When WFe$_4$B$_2$P [I4/mcm] (double counting: fixed, bands: pbesol, kelvin: 600) is calculated with PBEsol+DMFT at 600 K with a fixed double counting, the DMFT magnetic-ion character of the band-edge states (lesser of the two edge values, 0 if there is no gap or a broad band defines it) is 0.00 %.

We ran DFT (r2SCAN) on Sr2Zn2O2SeS [P3m1] and found that its maximum squared thickness-shear coupling factor is 5.1 %, its highest transverse thin-film piezoelectric coefficient e$_{31}$,f is 0.55 C/m2 and its energy harvesting figure of merit in the optimum orientation is 3.7 GPa.

We ran DFT (r2SCAN) on Sr$_2$Pd$_3$AuSn$_4$ [P-4m2] and found that its mean Bader atomic volume of strontium is 19.8 Å³, its mean Bader atomic volume of palladium is 24.4 Å³, its mean Bader atomic volume of gold is 26.4 Å³ and its mean Bader atomic volume of tin is 24.3 Å³.

When the (20-1) surface of YVOSe2 [C2/m] (ending in half a plane of V over Se) is calculated with DFT (r2SCAN), the work function Φ is 5.06 eV.

When AlCu$_{11}$ [C2/m] is calculated with DFT (r2SCAN), the density of states within about 0.4 eV of the Fermi energy is 0.286 states/eV per atom, the G$_H$ is 56.77 GPa, the Hill Young's modulus E$_H$ is 152.2 GPa, the ν$_H$ is 0.340, the longitudinal wave velocity of the polycrystalline aggregate is 5.216 km/s and the v$_t$ (polycrystal) is 2.566 km/s.

We ran r²SCAN+rVV10 shifted to the HSE06 gap on Tl2PbBe2F8 [R-3m] and found that its RI at 589 nm (polarization ⊥ c) is 1.80 and its c-axis refractive index at 589 nm is 1.77.

We ran HSE06 + spin-orbit coupling on free holes in ullmannite-type BiIrSe and found that its thermoelectric power at 900 K and a carrier density of 1e+18 cm⁻³ is 546 uV/K, its thermoelectric power at 900 K and a carrier density of 1e+19 cm⁻³ is 465 uV/K, its thermoelectric power at 900 K and a carrier density of 1e+20 cm⁻³ is 272 uV/K and its thermoelectric power at 900 K and a carrier density of 1e+21 cm⁻³ is 101 uV/K.

We ran DFT (r2SCAN) on Co2Rh3 [C2/m] and found that its Co 3d orbital occupancy per atom is 7.6, its mean energy of the filled cobalt 3d states measured from the Fermi level is -2.94 eV, its Rh 4d orbital occupancy per atom is 8.3 and its mean energy of the filled rhodium 4d states measured from the Fermi level is -2.93 eV.

We ran MACE-MPA-0 (machine-learned potential) on dizirconium carbide [P-3m1] and found that its volume per atom is 17.3 Å³/atom.

We ran HISS on NbRhCu$_2$Ni$_2$ [Imm2] and found that its calculated bandgap energy is 0.00 eV.

When Cs$_2$NaAmF$_6$ [Fm-3m] is calculated with DFT (r2SCAN), the calculated bandgap energy is 0.84 eV.

We ran hybrid DFT (HSE06) on a B dopant on a Si site in cubic silicon nitride (position 8a, x/a = 0.12, y/b = 0.12, z/c = 0.12) and found that its charge-state transition level (1+/0) referenced to the VBM is 0.37 eV, its charge-state transition level (1+/0) under the CBM is 4.38 eV, its charge-state transition level (0/1-) referenced to the VBM is 0.47 eV and its charge-state transition level (0/1-) under the CBM is 4.28 eV.